* Mn$_2$TaZr (P4/mmm): r2SCAN absorption cross section per unit volume of a small sphere in water from 400 to 700 nm 8.2 μm²/μm³, absorption cross section per unit volume of a small sphere in water from 700 to 1350 nm 5.4 μm²/μm³